Computed values

- orthorhombic LaMnSi2 [Cmcm]: HSE06 cell volume V 321.0 Å³, number of formula units Z 4